Computed values

Task: estimate the DFT (LDA) result for trigonal CGeSiSn in P3m1.
Answer: unit-cell volume 138.5 Å³, number of formula units Z 2 and volume per atom 17.32 Å³